Computed values

- L21 MnCo₂Si: DFT-PBEsol magnetic moment 5.0 μB per formula unit